Simulation summary

Compound	Symmetry	Functional	Remark	Result
Nb	Im-3m	SG4	-	cell volume V 34.95 Å³; number of atoms in the cell 2; volume per atom 17.48 Å³
rhombohedral LuAlO3	R-3c, no. 167	DFT-PBE	-	unit-cell volume (hexagonal axes, 30 atoms) 304.7 Å³
Pt2In3	P-3m1	PW91	-	cell volume 103.6 Å³; number of formula units Z 1
monoclinic HfNb2Te9	P21/m, no. 11	vdW-DF-cx	-	cell volume (24 atoms) 647.3 Å³
TiRhNi2	P4/mmm	DFT (r2SCAN)	-	volume of the unit cell 49.33 Å³; number of atoms in the cell 4; volume per atom 12.33 Å³
monoclinic Cu2Te	P21/c, no. 14	DFT (r2SCAN)	-	volume of the conventional unit cell 237.5 Å³; number of formula units Z 4
rhombohedral Sr3CoIrO6	R-3c, no. 167	CHGNet 0.3.0 (machine-learned potential)	-	cell volume (hexagonal axes, 66 atoms) 917.5 Å³
tetragonal NaBa2PtO6	P4/mmm, no. 123	SevenNet-0 (machine-learned potential)	-	conventional cell volume (10 atoms) 148.0 Å³; volume per atom 14.80 Å³
tetragonal CsLiCdTe2	I-4m2, no. 119	DFT (LDA)	-	cell volume V (Z = 2) 304.2 Å³
In7NAs3Sb3	R3m	DFT (r2SCAN)	-	unit cell volume (hexagonal axes, Z = 3) 1233 Å³; volume per atom 29.36 Å³
cubic CaAg4Bi	F-43m, no. 216	DFT (r2SCAN)	-	cell volume (Z = 4) 515.2 Å³; volume per atom 21.47 Å³
trigonal ordered Cd0.5Zn0.5S	P3m1, no. 156	Stillinger-Weber (force field)	-	unit-cell volume (4 atoms) 88.62 Å³
As2TaNb3Ge4Sb2	I4mm	DFT-PBEsol	-	cell volume 424.5 Å³; number of formula units Z 2
tetragonal CrMoNi10	I4/mmm, no. 139	DFT (r2SCAN)	doubtful	unit cell volume (Z = 2) 264.9 Å³
trigonal In3GaP3As	P3m1, no. 156	DFT (r2SCAN)	-	cell volume 200.4 Å³; number of formula units Z 1; volume per atom 25.05 Å³
rock-salt TiN	-	DFT-PBEsol	-	cell volume (Z = 4) 74.30 Å³
B2 PdCu	-	DFT-PBEsol	-	cell volume 26.01 Å³; number of atoms in the cell 2
monoclinic NiWO4	P2/c, no. 13	DFT (r2SCAN)	-	volume of the unit cell (12 atoms) 127.8 Å³
GeSb2Te4	R3m	r2SCAN+rVV10	-	unit-cell volume (hexagonal axes) 656.4 Å³; number of atoms in the cell 21
alpha-quartz SiO2	-	DFT-PBE	-	volume of the conventional unit cell 120.4 Å³; number of formula units Z 3
RbLaHf2O6	P4/mmm	WC	-	conventional cell volume (Z = 1) 138.1 Å³
orthorhombic RbCuSe	Pnma, no. 62	r2SCAN+rVV10	-	unit cell volume (Z = 4) 343.9 Å³
monoclinic ordered MgS0.8Se0.2	Cm, no. 8	DFT-PBEsol	-	unit cell volume (20 atoms) 464.1 Å³
tetragonal SrCa3Pb2Ti2O12	P-4, no. 81	DFT-PBEsol	-	conventional cell volume 252.0 Å³; number of formula units Z 1